Calculated properties

cubic AlTe₄V₂ (Fd-3m) by r²SCAN+rVV10 → energy above hull (E_hull) 26 meV/atom, cohesive energy Ec 3.93 eV atom⁻¹, DOS at EF 0.29 per eV per atom, bare Sommerfeld coefficient 4.76 mJ/(mol K²), density ρ 5.62 g/cm^3, E_form (SOC) -0.544 eV atom⁻¹